Calculated properties

HSE06 hybrid DFT predicts that a pair made of N on the O site and N on the O site in InGaZnO4 (space group P2/m) (ordered mixed crystal) (remark: N_O–N_O(+4) can rearrange into a lower defect; N_O–N_O(+4) may not be converged) has a net magnetic moment of the defect with charge +4 of 0 Bohr magnetons.